r²SCAN predicts that LaY3O6 (C2) has a frequency of the strongest IR mode of 339 cm⁻¹, a maximum IR mode intensity of 1051 km/mol, a total intensity of the IR-active modes of 8635 km/mol and a highest LO frequency of the IR-active modes of 603 cm⁻¹.